SrMg₁₁Ag (#12), (001) surface, terminated by SrMg₂ over 2 Mg and, on the other side, terminated by 2 Mg over 2 Mg and MgAg by DFT (r2SCAN) → surface energy averaged over both terminations 0.78 J/m2, mean direction-averaged surface stress (tensile positive) 0.6 N/m